Rb₂HgZnF₆ (Fm3̄m); BEEF-vdW; conventional cell volume: 702.6 Å³; number of atoms in the cell: 40
zirconium nitride (P6₃/mmc); PBEsol; volume of the conventional unit cell: 47.17 Å³; number of formula units Z: 2
gold (Im3̄m); vdW-DF2; cell volume V (2 atoms): 41.10 Å³; volume per atom: 20.55 Å³
Al₄As₃Sb (Pm); r2SCAN; unit cell volume (8 atoms): 195.5 Å³; volume per atom: 24.43 Å³
W₃Zn₂CdAl₆ (Fmmm); PET-OMat-S (machine-learned potential); unit-cell volume: 745.0 Å³; number of formula units Z: 4
Mg₂LaBiO₆ (R3); HSE06; cell volume V (hexagonal axes, 30 atoms): 377.3 Å³
MnCoPdFe (P4mm); PBE; cell volume V (4 atoms): 52.41 Å³
EuZnSi (P63/mmc); r2SCAN; unit cell volume (Z = 2): 132.0 Å³; volume per atom: 22.00 Å³
Sc₄TaN₅ (I4/m); r2SCAN; cell volume V: 221.0 Å³; number of formula units Z: 2
Cs2TiF6 (P-3m1); PET-MAD-S 1.6 (machine-learned potential); volume of the unit cell (9 atoms): 164.2 Å³
Y₆NiBr₁₀ (P1̄); PBEsol; conventional cell volume: 512.3 Å³; number of formula units Z: 1; volume per atom: 30.14 Å³
Fe5Pt4Ni (Pmmm); EAM (force field); cell volume V: 124.7 Å³; number of atoms in the cell: 10; volume per atom: 12.47 Å³
L10 platinum manganese; PET-OMATPES (a learned potential that was trained on r2SCAN), at its own relaxed structure and not DFT's; volume of the conventional unit cell (Z = 1): 30.06 Å³
SnPb₄SeTe₄ (C2/m); PET-OMat-S (machine-learned potential); unit cell volume: 676.0 Å³; number of formula units Z: 2
Zr₂GeSiTe₂ (P4̄m2); r2SCAN+rVV10; conventional cell volume: 135.5 Å³; number of formula units Z: 1
LiY₂Au₆ (I4/mmm); r2SCAN; unit cell volume: 354.6 Å³; number of formula units Z: 2
NaCl-type zirconium monosulfide; revPBE; volume of the conventional unit cell (Z = 4): 144.6 Å³; volume per atom: 18.07 Å³
Ag₅Au₂Al (Pbam); r2SCAN; volume of the conventional unit cell (Z = 2): 272.2 Å³
zircon-type calcium chromate; TPSS; volume of the conventional unit cell (24 atoms): 338.3 Å³
Au2Cu3 (I4/mmm); EAM (force field); unit cell volume (10 atoms): 139.2 Å³
BiSb₃Nb₄O₁₆ (P1); N12 (remark: doubtful: the cell isn't fully relaxed); volume of the unit cell: 328.3 Å³; number of atoms in the cell: 24
Lu₄HfTi₃O₁₄ (Cc); r2SCAN+U; unit-cell volume (88 atoms): 1044 Å³; volume per atom: 11.86 Å³
Y₂InGa₂N₅ (I4mm); r2SCAN; conventional cell volume (20 atoms): 249.7 Å³
Ge₄TeSe₃ (R3m); r2SCAN+rVV10; unit cell volume (hexagonal axes, 24 atoms): 586.6 Å³
CsTi₂F₆ (C2/c); r2SCAN+U; volume of the unit cell (Z = 4): 606.2 Å³; volume per atom: 16.84 Å³
InGaAl₂P₄ (I4̄); HSE06; conventional cell volume: 346.4 Å³; number of formula units Z: 2
Li2Ca3Sb4 (P21/c); r2SCAN+rVV10; conventional cell volume (18 atoms): 480.1 Å³
Sc₆InGaN₈ (C2); PBEsol; unit cell volume: 357.9 Å³; number of atoms in the cell: 32
LiCu₄Mg₉BeGa₅Te₂₀ (I4̄); r2SCAN+rVV10; unit cell volume: 2373 Å³; number of atoms in the cell: 80
aluminum nitride (P4₂/mnm); r2SCAN+D3(BJ); unit cell volume (8 atoms): 85.65 Å³
C8H10P2 (P21/c); r2SCAN+D3(BJ)-ATM; cell volume V (40 atoms): 446.6 Å³; volume per atom: 11.17 Å³
RaCaBi (I4/mmm); r2SCAN+rVV10; unit cell volume (12 atoms): 491.6 Å³